Computed values

PBEsol+DMFT predicts that corundum-type V2O3 [R-3c] (+3.38% shear strain between [0001] and [11-20]) has a coefficient of the T-linear term in the electronic heat capacity of 77.30 mJ/(mol K²).